{"compound": "tetragonal Ca₂IrH₅", "space_group": "I4mm", "method": "r2SCAN meta-GGA", "atomisation energy per atom including spin-orbit effects [eV per atom]": 3.50}
{"compound": "Sc3PtN", "space_group": "Cmcm", "method": "r2SCAN meta-GGA", "atomisation energy per atom including spin-orbit effects [eV per atom]": 5.79}
{"compound": "tetragonal La₂PtN₂", "space_group": "I4/mmm", "method": "r2SCAN meta-GGA", "atomisation energy per atom including spin-orbit effects [eV per atom]": 5.91}